## orthorhombic CsPtH₂ (Cmcm)
OFR2 results
E_f: -0.3 eV atom⁻¹